DFT results

Sr<sub>2</sub>Mg<sub>2</sub>HfScPt<sub>4</sub> (space group No. 21) was studied in LAK, where its N(E) within ~0.4 eV of E<sub>F</sub> equals 0.511 states/eV per atom.